HSE gives Br2 Ge2 Se1 (No. 166) a calculated direct gap Eg^dir of 1.51 eV. GGA-PBEsol gives In2 N3 Sc1 (No. 164) a direction-averaged hole mass mh (harmonic mean) of 0.405 m_e, a VRH shear modulus G of 109.9 GPa, an aggregate Young's modulus Y (VRH) of 276.3 GPa, an elastic tensor component C11 of 364.4 GPa and an elastic tensor component C12 of 112.4 GPa. GLLB-SC predicts that In2AlN3 (P-3m1) (+1.2% uniaxial strain along [0001]) (remark: doubtful) has a direction-averaged hole mass mh (harmonic mean) of 0.740 m_e. GGA-PBEsol gives phase III potassium nitrate (at a pressure of 4 GPa) a dilatation ΔV/V of -16.96 %. PET-MAD-S 1.6 (machine-learned potential) predicts that Ga3 Pt2 (No. 164) (-0.75% biaxial strain parallel to (0001)) has a strain energy per atom of 0.814 meV per atom and an average in-plane stress (tensile positive) of -1.086 GPa. GLLB-SC gives Mg1 S1 Se1 Zn1 (No. 25) (+0.8% biaxial strain parallel to (010)) a direction-averaged hole mass mh (harmonic mean) of 0.502 m_e. AM05 gives palladium (No. 225) (at a pressure of 8 GPa) a N(E) within ~0.2 eV of EF of 2.057 states/eV per atom, a mean Fermi velocity ⟨vF⟩ of 3.094 10⁵ m/s, an orientationally averaged unscreened plasma frequency of 7.738 eV and a ρ0λ averaged over transport directions of 3.937 10⁻¹⁶ Ω m². In the lab, Pd (Fm-3m) at ambient pressure shows a plasma energy of 6.5 eV (crystalline, Drude range up to 0.16 eV, damping 0.16 eV, optical). r2SCAN+rVV10 gives strontium squarate (No. 83) (remark: without LO-TO splitting) a highest optical phonon frequency at Γ of 1841 cm^-1. r2SCAN, for one domain at 0 K predicts that F1 Na1 O2 Se1 (No. 9) has an absolute c-axis piezoelectric strain coefficient d33 of 4.1 pC/N. r2SCAN+rVV10 gives Ca(HSO4)2·H2O (No. 15) a calculated density of 2.21 g cm⁻³ and a cohesive energy of 4.34 eV/atom. r²SCAN gives barium perrhenate (No. 119) a formation energy from the elements of -2.1 eV/atom. r²SCAN predicts that Ta2OsPtSn2 (P-4m2) (no spin) has a G of 78 GPa and a Young modulus of 206 GPa. PBEsol+DMFT at 600 K gives F1 O3 Ti2 (No. 123) (double counting: following, kelvin: 600) a magnetic-ion contribution to the states at the poorer edge of the DMFT gap (0 if there is no gap or a wide band sets it) of 0.0 %. r2SCAN+rVV10 gives lead(II) bromide (No. 225) (remark: without LO-TO splitting) a highest optical phonon frequency at Γ of 120 cm^-1. MACE-MPA-0 (machine-learned potential) predicts that lanthanum monoiodide (No. 194) has an elastic tensor component C44 of 38.66 GPa, an isotropic Poisson ratio (VRH) of 0.245, an isotropic aggregate VP of 3.661 km/s, an isotropic aggregate VS of 2.126 km/s and an elastic-constant Debye temperature TD of 218.1 K. GGA-PBE gives Ca1 Ir4 Zr1 (No. 216) a total magnetic moment per atom of 0.0 μB/atom. HSEsol gives RbAuTe (Pmma) a total magnetic moment per atom of 0.0 μB/atom. r2SCAN+U gives F4 K1 Li3 (No. 99) (spin-restricted) a volume of 13 Å³/atom. GGA-PBEsol gives CsCl-type ScRu (remark: without LO-TO splitting) a highest optical phonon frequency at Γ of 218 cm^-1. GGA-PBE gives As4 Fe1 Li4 Mn3 O16 (No. 6) (remark: not the ground state) a mean bond length at the Mn site for 6-fold coordination of 2.218 Å and a mean bond length at the Fe site for 6-fold coordination of 2.182 Å. diffusion Monte Carlo on cohesion (with LDA's fixed nodes) predicts that CdI2-type magnesium iodide has a DMC cohesive energy of 2.70 eV/atom. Experimentally, it has a cohesive energy of 2.52 eV per atom (heats of formation). AM05 predicts that hcp Sr (P63/mmc) has a N(E) within ~0.2 eV of EF of 1.372 states/eV per atom, a mean Fermi velocity ⟨vF⟩ of 2.647 10⁵ m/s, an orientationally averaged unscreened plasma frequency of 2.435 eV, an ωp (basal plane) of 2.188 eV, a c-axis Drude plasma frequency of 2.867 eV and a ρ0λ averaged over transport directions of 29.53 10⁻¹⁶ Ω m². the Bethe-Salpeter equation (on r2SCAN's bands) gives F2 Hf1 K2 S2 (No. 12) a BSE binding energy of the lowest singlet exciton of 0.920 eV, an E(first bright exciton) − E(S1) of 0.000 meV, an energy of the first non-dark singlet exciton relative to the lowest singlet of 0.000 meV, a total oscillator strength per unit volume of the lowest-energy bright exciton of 1.99 per nm³, a lowest bright exciton oscillator strength for optimally polarised light of 6.0 per nm³ and a singlet–triplet energy gap ΔEST of 125.8 meV. SevenNet-0 (machine-learned potential) gives MoZrN2 (P4/nmm) a VRH shear modulus G of 46.87 GPa, an aggregate Young's modulus Y (VRH) of 132.0 GPa, an elastic tensor component C11 of 367.6 GPa, an elastic tensor component C12 of 245.5 GPa, an elastic tensor component C13 of 155.5 GPa and an elastic tensor component C33 of 338.6 GPa. r²SCAN gives PtBe (P213) a volume of 12 Å³/atom. r2SCAN+rVV10 gives Br1 Cl3 Pb2 (No. 31) a calculated density of 6.26 g cm⁻³, an energy above the convex hull of competing phases of 3 meV per atom and a cohesive energy of 3.30 eV/atom. r2SCAN+D4 gives 2H epsilon-gallium selenide an average in-plane electron effective mass of 0.20 m_e. r2SCAN+U predicts that Cr4 F12 K3 (No. 166) has a volume of 14 Å³/atom. r²SCAN predicts that BaIn2Se4 (P4/nbm) has a calculated density of 5.07 g cm⁻³, an energy above the convex hull of competing phases of 18 meV per atom and a cohesive energy of 3.67 eV/atom. r2SCAN+rVV10 predicts that H3 N1 O3 W1 (No. 1) has a total magnetic moment per atom of 0.0 μB/atom. GW (G0W0@r2SCAN) gives KAlTiO4 (I-4) a calculated electronic band gap of 7.3 eV. r²SCAN gives vanadium antimonate (No. 15) a calculated electronic band gap of 2.3 eV.